Calculated properties

Calculations on the XPS Nb 3d5/2 signal of M-gadolinium niobate with HSE06 yield a binding energy below the valence band edge of 202.75 eV.

With r2SCAN, we obtain for the 119Sn Mössbauer spectrum of Bi2MgSnO6 in P21/c a tin isomer shift referenced to SnO2 or CaSnO3 of 0.15 mm/s, an electric quadrupole splitting at the tin nucleus of -0.14 mm/s, a zz component of the Sn electric-field-gradient tensor in its principal axis system of 1.56 ×10²¹ V/m² and an EFG asymmetry parameter η at the Sn site of 0.86.

With r2SCAN, we obtain for NaRuO2 in C2/m a logarithmic volume derivative of the magnetic moment of 0.03 and a bulk modulus B of 131 GPa.

With r2SCAN, we obtain for Cu3CoSe4 in P-43m a C11 of 61.8 GPa, a C12 of 25.1 GPa and a C44 of 20.0 GPa.

Calculations on CaAs2I8 in P-1 with r2SCAN+rVV10 yield a magnitude of e²qQ/h at the As site of 70.2 MHz and a highest ν_NQR(As) of 38.3 MHz.

With r2SCAN+U, we obtain for CaTi3O(PO4)3 in P2_1/m a shear modulus of elasticity of 36.5 GPa, a Young's modulus of elasticity of 96.4 GPa, a ν of 0.32, a D_calc of 3.24 g cm⁻³, a bulk modulus B of 81.4 GPa and an A^U of 1.9.

Calculations on a Fe dopant on an In site (FeIn) in amorphous O0.5714In0.1429Ga0.1429Zn0.1429 with HSE06 (remark: this method failed its lab check; a learned potential made the glass) yield a σ[ε(+1/0)] over sites, level referenced to the VBM of 0.29 eV.

Calculations on Co2Sn2Ge in P-3m1 with r2SCAN yield a D_calc of 8.802 g cm⁻³, an average nearest-neighbour interatomic distance of 2.567 Å, a cell parameter a of 4.161 Å, a c of 5.385 Å and an average distance from the Sn site to its 11 nearest neighbors of 2.833 Å.

Calculations on Nb5Zn in P4/mmm with r2SCAN yield a worst-axis resistivity scaling figure of merit ρ0 × λ of 13.6 ×10⁻¹⁶ Ω m².

Calculations on La2ZnTe in Cmcm with r2SCAN+rVV10 yield a shortest Zn–Zn distance of 2.89 Å, a La–Te nearest-neighbor distance of 3.21 Å and a La–Zn nearest-neighbor distance of 3.24 Å.

As measured, Ca3WO6 (P21/c) has a formation enthalpy of -2930.5 kJ/mol, or -3.0372 eV/atom (298 K). Calculations on double perovskite tricalcium tungstate with PBEsol yield a formation enthalpy of -2.90 eV/atom.

With r2SCAN+D4, we obtain for Ag4C2S5O in P1 a formation enthalpy of -0.12 eV/atom.

Calculations on Co8Zn in I4/mmm with r2SCAN yield a zz component of the Zn electric-field-gradient tensor in its principal axis system of -0.41 ×10²¹ V/m², an EFG asymmetry parameter η at the Zn site of 0.00, a magnitude of e²qQ/h at the Zn site of 1.21 MHz and a highest ν_NQR(Zn) of 0.363 MHz.

With r2SCAN, we obtain for HfReSi in P-62m a Hf 5d projected DOS at the Fermi level (states/eV per Hf atom) of 0.20, a Re 5d projected DOS at the Fermi level (states/eV per Re atom) of 0.35 and a Si 3p projected DOS at the Fermi level (states/eV per Si atom) of 0.064.

With PBEsol, we obtain for Pb3MgSnSe5 in R3m a volume per atom of 26.4 Å^3/atom.

With HSE06 with spin–orbit coupling, we obtain for the AlAs1−xSbx (x = 0.9375)/InxAl1−xAs (x = 0.875) heterojunction, (001) orientation, at the in-plane lattice constant of AlSb a conduction band offset of In0.875Al0.125As with respect to AlAs0.0625Sb0.9375 of -1.25 eV, a valence band offset of AlAs0.0625Sb0.9375 with respect to In0.875Al0.125As of 0.125 eV, a calculated energy gap of AlAs0.0625Sb0.9375 of 1.47 eV and a calculated energy gap of In0.875Al0.125As of 0.349 eV.

With r2SCAN, we obtain for CuGaAl2O5 in P2_1/m a formation enthalpy of -2.50 eV/atom.

With r2SCAN, we obtain for Tc3Ni in I4/mmm a volume per atom of 13.3 Å^3/atom.

Calculations on KHg2MnBr8 in P-1 with r2SCAN+U+rVV10 yield an effective mass of electrons of 1.90 m_e.

Calculations on TiCuSb in I4/mmm with r2SCAN yield a reflectivity (450 nm) of 44 %, a reflectivity (550 nm) of 45 %, a reflectivity (633 nm) of 47 % and a reflectivity (650 nm) of 47 %.

With r2SCAN, we obtain for NiRu2Ir9 in P4/mmm a worst-axis resistivity scaling figure of merit ρ0 × λ of 12.4 ×10⁻¹⁶ Ω m² and a degree of spin polarization of the current of -12 %.

With vdW-DF2, we obtain for Ba2HFCl2 in P-4m2 a volume per atom of 24.7 Å^3/atom.

With r2SCAN, we obtain for LaGaH4F2 in I4/mmm a calculated smallest direct gap of 3.002 eV.

Calculations on ordered AgGa1.5Al0.5 in C2/m with r2SCAN yield a formation enthalpy of 0.07 eV/atom.

Calculations on CaLa2Al9 in R-3m with r2SCAN yield a shortest Al–Al distance of 2.70 Å, a La–Al nearest-neighbor distance of 3.29 Å and a Ca–Al nearest-neighbor distance of 3.31 Å.

With r2SCAN+U+rVV10, we obtain for NiTeF2 in R-3m a zz component of the F electric-field-gradient tensor in its principal axis system of -5.23 ×10²¹ V/m² and an EFG asymmetry parameter η at the F site of 0.00.

With r2SCAN, we obtain for the ordered Mg0.25Zn0.75Se0.25Te0.75 (010) surface in Cm (8.5 Å thin film) an E_surf of 0.27 J/m^2.

Calculations on AgHgSF in Pmma with r2SCAN yield an Ag 4d electron count per atom (filled states) of 9.8, an occupied Ag 4d band center relative to the valence band maximum of -2.44 eV, a Hg 5d electron count per atom (filled states) of 9.9, an occupied Hg 5d band center relative to the valence band maximum of -6.73 eV, a S 3p electron count per atom (filled states) of 4.8 and an occupied S 3p band center relative to the valence band maximum of -3.53 eV.

Calculations on ordered Ba0.5Sr0.5Cu in P6_3mc with r2SCAN+rVV10 yield a bare plasma frequency ωpl of 2.93 eV, a r.m.s. Fermi speed of 4.79 ×10⁵ m/s, a figure of merit ρ0λ of 30.8 ×10⁻¹⁶ Ω m², a smallest principal plasma frequency of 2.85 eV, a highest plasma frequency ωp in any direction of 3.07 eV and a ρ × λ (best axis) of 29.9 ×10⁻¹⁶ Ω m².

With HSE06, we obtain for the random-alloy phase of SnxZr1−xSe2 (x = 0.242) in P-3m1 a calculated band gap in the presence of spin-orbit coupling of 0.72 eV.

With PBEsol, we obtain for Rh2B3 in P6_3/mmc a lowest optical phonon frequency at Γ (imaginary shown as negative) of 103.0 cm-1.

Calculations on BaCeP2 in R-3m with HSE06 yield a calculated VBM–CBM gap of 1.04 eV.